DFT results

Formula; Symmetry; Method; Result
V4C3; C2/m; DFT-PBEsol; unit cell volume (14 atoms) 136.1 Å³
Cs2MgSn; P3121; DFT-r2SCAN; volume of the unit cell (12 atoms) 594.1 Å³
trigonal Re₅S₂Se₄Te₄; P3m1, #156; rev-vdW-DF2; "volume of the unit cell 317.7 Å³; number of atoms in the cell 15; volume per atom 21.18 Å³"
monoclinic AlGaPSb; Pm, #6; DFT-PBE; unit cell volume (8 atoms) 200.9 Å³
cubic PbKCl₃; -; MACE-MPA-0 (machine-learned potential); "unit cell volume (Z = 1) 185.6 Å³; volume per atom 37.11 Å³"
monoclinic Al₃Cu₈; C2/m, #12; r²SCAN+rVV10; unit-cell volume (22 atoms) 264.2 Å³
hexagonal AuScGe; P6₃mc, #186; MACE-MPA-0 (machine-learned potential); volume of the conventional unit cell (Z = 2) 113.2 Å³
monoclinic Cd₂Sn₂Se₃Te; C2/m, #12; DFT-r2SCAN; "volume of the unit cell 422.2 Å³; number of atoms in the cell 16"
orthorhombic GaAlPd₅Ca; Cmcm, #63; PET-OMAD-S (machine-learned potential); "unit-cell volume 493.4 Å³; number of formula units Z 4"
tetragonal AlTi₄Ge₇; I4̄m2, #119; DFT-PBEsol; "cell volume V 373.9 Å³; number of atoms in the cell 24"
tetragonal Cd₁₂Ge₁₇B₈O₅₈; P4̄, #81; SCAN; unit cell volume (Z = 1) 1054 Å³
Ca2TlGaN2; P4mm; DFT-r2SCAN; "volume of the conventional unit cell 105.2 Å³; number of formula units Z 1"